Calculated properties

Compound, Space group, Theory, Result
K2NaMnF6, I4/mmm, hybrid DFT (HSE06), electronic dielectric constant 2.06; RI 1.44; birefringence 0.033; normal-incidence reflectivity from ε_∞ 0.032; α_el 8.87 Å³ per formula unit
MoBaSbO6, No. 149, r²SCAN+U and HSE06, electronic dielectric constant 3.78; ionic permittivity 8.60; RI 1.95; birefringence 0.292; normal-incidence reflectivity from ε_∞ 0.103; α_el 16.2 Å³ per formula unit
Na2SnTeO6, P-31c, hybrid DFT (HSE06), electronic dielectric constant 2.98; RI 1.73; birefringence 0.193; normal-incidence reflectivity from ε_∞ 0.071; α_el 12.5 Å³ per formula unit
perovskite strontium germanate, -, DFT (r2SCAN), electronic dielectric constant 4.28; ionic permittivity 16.1; RI 2.07; birefringence 0.000; normal-incidence reflectivity from ε_∞ 0.121; α_el 6.86 Å³ per formula unit
SnCuTb3S7, No. 173, DFT (r2SCAN), electronic dielectric constant 7.13; ionic permittivity 8.08; RI 2.67; birefringence 0.023; normal-incidence reflectivity from ε_∞ 0.207; α_el 41.3 Å³ per formula unit
potassium thioantimonate, No. 217, r²SCAN and r²SCAN+rVV10, electronic dielectric constant 3.80; ionic permittivity 3.55; RI 1.95; birefringence 0.000; normal-incidence reflectivity from ε_∞ 0.104; α_el 25.8 Å³ per formula unit
RuSe2, Pa-3, hybrid DFT (HSE06), electronic dielectric constant 13.3; RI 3.65; birefringence 0.000; normal-incidence reflectivity from ε_∞ 0.325; α_el 10.2 Å³ per formula unit
calcium nitride, No. 167, DFT (r2SCAN), electronic dielectric constant 6.00; ionic permittivity 9.48; RI 2.45; birefringence 0.254; normal-incidence reflectivity from ε_∞ 0.177; α_el 13.5 Å³ per formula unit